Computed values

1. InGaSb2O8 (space group P-1): AFQMC E$_{coh}$ 4.487 eV per atom